1. Ba₅Ag₂Zn₅ [C2/m]: r²SCAN Ba 5p orbital occupancy per atom 6.0, occupied Ba 5p band center relative to the Fermi level -14.24 eV, Ag 4d orbital occupancy per atom 9.9, occupied Ag 4d band center relative to the Fermi level -5.23 eV, Zn 3d orbital occupancy per atom 10, occupied Zn 3d band center relative to the Fermi level -7.42 eV
2. K₂ZrAs₂O₆ [P3̄m1]: r2SCAN shifted to the HSE06 gap ordinary refractive index at 589 nm 1.88, RI at 589 nm (along c) 1.76
3. La₃Ni₂Ru [P4/mmm]: r²SCAN density of states at the Fermi level 0.50 per eV per atom
4. (H3O)(HF)3F [P-1]: r2SCAN+rVV10 volume per atom 8 Å³/atom
5. SrAuScTe₃ [P2₁/m]: HSE06 with spin–orbit coupling Seebeck coeff. (intrinsic, 3rd most conductive direction, 300 K) 286 μV/K, Seebeck coeff. (intrinsic, 3rd most conductive direction, 600 K) 142 μV/K, Seebeck coeff. (intrinsic, 3rd most conductive direction, 900 K) 88 μV/K
6. Co₂NiRh [I4̄m2]: r²SCAN rigidity modulus 94.4 GPa, Young's modulus (Y) 248 GPa, ν 0.31, crystallographic density D_x 9.92 g cm⁻³, modulus of hydrostatic compression 220 GPa, Ranganathan–Ostoja-Starzewski anisotropy index 1.2
7. Ge₀.₃₁₂₅Si₀.₆₈₇₅/Ge₀.₃₄₃₇₅Si₀.₆₅₆₂₅ heterojunction grown on Si(001): HSE06 with spin–orbit coupling conduction-band edge of Ge0.34375Si0.65625 above that of Ge0.3125Si0.6875 0.0126 eV, valence-band edge of Ge0.3125Si0.6875 above that of Ge0.34375Si0.65625 -0.0328 eV, calculated band gap of Ge0.3125Si0.6875 0.896 eV, calculated band gap of Ge0.34375Si0.65625 0.875 eV
8. PbS [Cmcm]: r2SCAN+rVV10 minimum Pb–S interatomic distance 2.68 Å
9. ZrGe₂ [Cmcm]: r²SCAN (remark: without LO-TO splitting) highest optical phonon frequency at Γ 253 1/cm
10. ε-Bi₂O₃, T = 300 K: r²SCAN Λ_median of heat-carrying phonons 11 nm, median group velocity v_g of the heat carriers 1.5 km s⁻¹, κ-weighted median phonon relaxation time 8.5 ps
11. K₄MgCl₆ [Im3̄m]: HSE calculated band gap 6.3 eV
12. BaAgSb [P63/mmc]: r2SCAN+rVV10 average on-site IFC (Ba) 57 N/m, average on-site IFC (Ag) 58 N/m, average on-site IFC (Sb) 92 N/m